Simulation summary

ZrPd₈Zn₂ (No. 12) | DFT (r2SCAN) | zirconium electric field gradient (Vzz) -0.55 ×10²¹ V/m² | electric field gradient asymmetry η at the zirconium nucleus 0.63 | magnitude of the Zr quadrupole coupling constant 2.35 MHz | Zr NQR frequency ν_NQR (highest line) 0.662 MHz | zinc electric field gradient (Vzz) -1.90 ×10²¹ V/m² | electric field gradient asymmetry η at the zinc nucleus 0.23
Ta2Co2In (P4/mbm) | DFT (r2SCAN) | tantalum electric field gradient (Vzz) 30.3 ×10²¹ V/m² | electric field gradient asymmetry η at the tantalum nucleus 0.30 | magnitude of the Ta quadrupole coupling constant 2324 MHz | Ta NQR frequency ν_NQR (highest line) 493 MHz | cobalt electric field gradient (Vzz) 5.29 ×10²¹ V/m² | electric field gradient asymmetry η at the cobalt nucleus 0.61
lanthanum(III) selenide (La₂Se₃) (No. 167) | r2SCAN+rVV10 | lanthanum electric field gradient (Vzz) 3.19 ×10²¹ V/m² | electric field gradient asymmetry η at the lanthanum nucleus 0.00 | magnitude of the La quadrupole coupling constant 15.9 MHz | La NQR frequency ν_NQR (highest line) 3.41 MHz | selenium electric field gradient (Vzz) -2.59 ×10²¹ V/m² | electric field gradient asymmetry η at the selenium nucleus 0.09
Mg₄Rh₇Ge₆ (No. 229) | DFT (r2SCAN) | magnesium electric field gradient (Vzz) 2.40 ×10²¹ V/m² | electric field gradient asymmetry η at the magnesium nucleus 0.00 | magnitude of the Mg quadrupole coupling constant 11.6 MHz | Mg NQR frequency ν_NQR (highest line) 3.47 MHz | germanium electric field gradient (Vzz) -2.17 ×10²¹ V/m² | electric field gradient asymmetry η at the germanium nucleus 0.00
MgFeAs2O7 (P21/c) | r2SCAN+U | magnesium electric field gradient (Vzz) -0.70 ×10²¹ V/m² | electric field gradient asymmetry η at the magnesium nucleus 0.76 | magnitude of the Mg quadrupole coupling constant 3.39 MHz | Mg NQR frequency ν_NQR (highest line) 0.934 MHz | iron electric field gradient (Vzz) 16.4 ×10²¹ V/m² | electric field gradient asymmetry η at the iron nucleus 0.57
TaNiCu2 (Pmmn) | DFT (r2SCAN) | tantalum electric field gradient (Vzz) -13.0 ×10²¹ V/m² | electric field gradient asymmetry η at the tantalum nucleus 0.94 | magnitude of the Ta quadrupole coupling constant 1000 MHz | Ta NQR frequency ν_NQR (highest line) 194 MHz | nickel electric field gradient (Vzz) -2.66 ×10²¹ V/m² | electric field gradient asymmetry η at the nickel nucleus 0.64
Ba3Pt7Ag2 (R-3m) | DFT (r2SCAN) | silver electric field gradient (Vzz) -14.3 ×10²¹ V/m² | electric field gradient asymmetry η at the silver nucleus 0.00
Ir2GaAl3 (Pmc21) | DFT (r2SCAN) | gallium electric field gradient (Vzz) -4.24 ×10²¹ V/m² | electric field gradient asymmetry η at the gallium nucleus 0.49 | magnitude of the Ga quadrupole coupling constant 17.5 MHz | Ga NQR frequency ν_NQR (highest line) 9.10 MHz